compound & space group & functional & remark & result \\
\hline
Hf$_2$CS & R$\bar{3}$m, rhombohedral & DFT (PBEsol) & - & unit-cell volume (hexagonal axes) 176.0 Å³; number of atoms in the cell 12 \\
fcc Ca & - & DFT (PBEsol) & - & unit-cell volume 162.5 Å³; number of atoms in the cell 4 \\
CuAl$_2$ & Immm, orthorhombic & EAM (force field) & doubtful: it relaxed to a cell whose proportions differ from the given one's by over 8% & unit-cell volume (6 atoms) 91.52 Å³; volume per atom 15.25 Å³ \\
SrZrF$_6$ & Cmme, orthorhombic & r2SCAN meta-GGA & - & unit-cell volume 440.6 Å³; number of formula units Z 4 \\
wurtzite SiGe & P63mc & PET-MAD-S 1.6 (machine-learned potential) & - & unit-cell volume 85.63 Å³; number of formula units Z 2 \\
KMn(CO$_3$)F & P$\bar{6}$c2, hexagonal & r2SCAN meta-GGA & - & unit-cell volume 191.1 Å³; number of formula units Z 2 \\
Ge4TeO11 & P-1 & r2SCAN meta-GGA & - & unit-cell volume (Z = 2) 311.7 Å³; volume per atom 9.740 Å³ \\
Bi$_2$GeSe$_5$ & C2/c, monoclinic & r²SCAN+rVV10 & - & unit-cell volume 1848 Å³; number of atoms in the cell 64 \\
Co$_2$PdNi$_3$ & C2/m, monoclinic & DFT (PBEsol) & - & unit-cell volume (Z = 2) 134.3 Å³ \\
Cd3HgZn6S10 & Pm & SevenNet-l3i5 (machine-learned potential) & - & unit-cell volume 451.9 Å³; number of formula units Z 1 \\
InGaS$_3$ & Cmc2$_1$, orthorhombic & rVV10 & - & unit-cell volume (Z = 4) 462.3 Å³ \\
LiLaO2 & P21/c & r2SCAN meta-GGA & - & unit-cell volume 209.4 Å³; number of atoms in the cell 16 \\
Ca$_3$Ta$_2$O$_3$S$_4$ & P6$_3$, hexagonal & DFT (PBEsol) & - & unit-cell volume 434.5 Å³; number of formula units Z 2 \\
Ca$_2$Cu$_4$SeS$_3$ & Cm, monoclinic & r2SCAN meta-GGA & - & unit-cell volume 353.8 Å³; number of formula units Z 2 \\
C2GeSi & C2/m & DFT (PBEsol) & - & unit-cell volume (16 atoms) 178.1 Å³ \\
tetragonal Mn2Sb & P4/nmm & r2SCAN meta-GGA & - & unit-cell volume (Z = 2) 113.0 Å³ \\
KNa$_2$YCl$_6$ & R$\bar{3}$, rhombohedral & HSE06 hybrid DFT & - & unit-cell volume (hexagonal axes) 896.2 Å³; number of formula units Z 3 \\
MgPb$_3$Se$_2$Te$_2$ & Cmm2, orthorhombic & PET-MAD-S 1.6 (machine-learned potential) & - & unit-cell volume (Z = 2) 509.0 Å³; volume per atom 31.81 Å³ \\
SiP$_4$Se$_7$ & P$\bar{3}$m1, trigonal & r²SCAN+rVV10 & - & unit-cell volume (Z = 1) 248.8 Å³ \\
YTiS$_3$ & Pnma, orthorhombic & r²SCAN+rVV10 & - & unit-cell volume 391.8 Å³; number of formula units Z 4 \\
FePb & P6/mmm, hexagonal & DFT-LDA & - & unit-cell volume (6 atoms) 109.4 Å³ \\
BaPtHgGa2 & I-4m2 & BLYP & - & unit-cell volume (Z = 2) 257.0 Å³ \\
MgMn4Be10As10 & C2/m & MS2 & - & unit-cell volume (50 atoms) 766.0 Å³ \\
CaPt$_2$BP & I4mm, tetragonal & r2SCAN meta-GGA & - & unit-cell volume 148.3 Å³; number of formula units Z 2 \\
MgNi$_2$O$_4$ & I4$_1$/amd, tetragonal & r²SCAN+U & - & unit-cell volume (Z = 4) 278.9 Å³; volume per atom 9.960 Å³ \\
TiNb$_3$CN$_3$ & R3m, rhombohedral & r2SCAN meta-GGA & - & unit-cell volume (hexagonal axes, 24 atoms) 254.9 Å³; volume per atom 10.62 Å³ \\
YAg$_2$Ga$_2$ & P4/nmm, tetragonal & r2SCAN meta-GGA & - & unit-cell volume 196.7 Å³; number of atoms in the cell 10 \\
Nb2Cu & P4/nmm & HSE06 hybrid DFT & - & unit-cell volume (Z = 2) 96.40 Å³; volume per atom 16.07 Å³ \\
CoAu$_5$Ga$_2$Bi$_2$ & P3m1, trigonal & PET-OMat-S (machine-learned potential) & - & unit-cell volume (Z = 1) 219.0 Å³ \\
W$_3$MoO$_{12}$ & Cm, monoclinic & DFT (PBEsol) & - & unit-cell volume 446.6 Å³; number of formula units Z 2 \\
C$_5$H$_5$NICl & P$\bar{1}$, triclinic & r²SCAN+rVV10 & - & unit-cell volume 351.3 Å³; number of formula units Z 2 \\
KAlS$_2$ & R$\bar{3}$m, rhombohedral & HSE06 hybrid DFT & - & unit-cell volume (hexagonal axes) 245.1 Å³; number of formula units Z 3 \\